With r2SCAN, we obtain for ThNi2B2C [I4/mmm] a resistivity rise at 300 K of 0.40 % per K, a resistivity at 77 K of 3.7 μΩ cm, a resistivity of 8nm wire along best of three axes at 300 K of 32 μΩ cm, a current weighted mean free path at 300 K of 3.7 nm, a Drude lifetime at 300 K of 6.5 fs and an electronic thermal conductivity by Wiedemann Franz at 300 K of 27 W/(m K).